formula & space group & case & theory & remark & result & experimental value \\
\hline
AuGaO$_{2}$ & R$\bar{3}$m & - & PET-OMAD-S (machine-learned potential) & - & stiffness matrix element C44 34.36 GPa; Voigt-Reuss-Hill Poisson ratio ν$_{VRH}$ 0.336; longitudinal sound velocity v$_{l}$ (polycrystalline) 4.893 km s⁻¹; polycrystalline shear wave velocity 2.431 km s⁻¹; Debye temperature from elastic constants 355.2 K & - \\
LaAu$_{2}$Ge$_{2}$ & I4/mmm & - & r²SCAN & - & atomic volume 20.9 A^3/atom & - \\
ordered Cd$_{0.5}$Mg$_{0.5}$S & P3m1 & - & PBE0@PBE & - & calculated minimum direct energy gap 3.698 eV & - \\
Cs$_{4}$Na$_{2}$Ir$_{2}$O$_{9}$ & Fmmm & - & r²SCAN & - & formation energy -1.21 eV/atom & - \\
ordered Si$_{2.5}$Ge$_{0.5}$N$_{4}$ & Pm & neutral $\mathrm{V_{N}}$ center (site 2 of 8), 28-atom cell & PBEsol+D3(BJ) & - & total spin moment m$_{s}$ of the cell 1 μB; maximum site-projected spin moment 0.210 μB & - \\
ullmannite-type IrSbSe & P213 & - & r²SCAN & - & decomposition energy (negative if stable) -120 meV per atom & - \\
Ca2WPN5 & P4/nmm & - & r²SCAN & - & density ρ 5.34 g/cm³; cohesion energy 5.38 eV/atom & - \\
Zr$_{3}$C$_{2}$ & Fddd & - & PBEsol, at 300 K with vibrations & - & atomic volume at room temperature with phonon contributions (PBEsol) 15.40 A^3/atom & - \\
double perovskite Ba$_{2}$ScSbO$_{6}$ & - & - & r²SCAN & - & density ρ 6.42 g/cm³; decomposition energy (negative if stable) -126 meV per atom; cohesion energy 5.72 eV/atom & Ba2ScSbO6 (tetragonal): density = 6.54 g/cm³ \\
ScVNi$_{6}$ & P6$_{3}$/mmc & - & r²SCAN & the magnetic order is undecided & maximum magnetic moment on an individual atom 0.21 μB; net magnetization 0.02 T; Fermi-level spin polarization magnitude 69 %; FM stabilisation energy against the most favourable competing order 3 meV per magnetic atom & - \\
L12 ZrIr$_{3}$ & Pm$\bar{3}$m & - & PBEsol & - & compression modulus 298 GPa & - \\
Mo$_{3}$Ag & Cmmm & - & r²SCAN & - & calculated E$_{g}$ 0.00 eV & - \\
PbS & P6$_{3}$/mmc & - & HSE06@PBE & - & calculated minimum direct energy gap 1.892 eV & PbS (rocksalt, Fm-3m): smallest direct gap = 0.41 eV (300 K, direct) \\
Mg$_{2}$SnAs$_{2}$ & P$\bar{3}$m1 & - & HSE06 & - & calculated smallest direct gap 0.37 eV; density ρ 4.44 g/cm³; decomposition energy (negative if stable) 100 meV per atom & - \\
SrRe$_{2}$O$_{8}$ & P2$_{1}$/c & - & HSE06, on the structure from r2SCAN & - & ε$_{∞}$ (HSE06) 2.55 & - \\
PdWO$_{4}$ & Cmmm & 2D sheet, 1 layer & rev-vdW-DF2 & doubtful & mean density of states in a window of roughly ±0.2 eV centred on E$_{F}$ 0.212 states/eV per atom & - \\
Na$_{2}$CuCoF$_{6}$ & P$\bar{1}$ & - & r²SCAN & - & density ρ 4.05 g/cm³; decomposition energy (negative if stable) 1 meV per atom; cohesion energy 4.04 eV/atom & - \\
CdInAlO4 & R3m & - & PBEsol & - & stiffness matrix element C13 127.2 GPa; stiffness matrix element C33 290.9 GPa; stiffness matrix element C44 23.94 GPa; Voigt-Reuss-Hill Poisson ratio ν$_{VRH}$ 0.388; longitudinal sound velocity v$_{l}$ (polycrystalline) 5.909 km s⁻¹; polycrystalline shear wave velocity 2.525 km s⁻¹ & - \\
MnAlN$_{2}$ & I$\bar{4}$2d & - & r²SCAN & - & density ρ 4.18 g/cm³; decomposition energy (negative if stable) 191 meV per atom; cohesion energy 5.02 eV/atom & - \\
TaW$_{2}$Mo & F$\bar{4}$3m & - & PBEsol & - & formation energy -0.11 eV/atom & - \\
MoSTe & R3m & - & rev-vdW-DF2 & - & calculated E$_{g}$ 0.43 eV & - \\
ordered InSe$_{0.5}$S$_{0.5}$ & Cm & 2D sheet, 2 layers & PBE+D3(BJ) & - & cleavage energy E$_{cl}$ 0.31 J/m² & - \\
SnSe$_{2}$ & P$\bar{3}$c1 & - & r2SCAN+rVV10 & - & energy barrier for interlayer sliding 0.44 meV Å⁻²; sliding barrier ΔE$_{slide}$ (larger value if there are two inequivalent gaps) 0.44 meV Å⁻² & - \\
PtSeI & P4$_{2}$/mmc & - & r2SCAN+rVV10, from the optical spectrum & - & free-carrier plasma frequency ω$_{p}$ 4.36 eV & - \\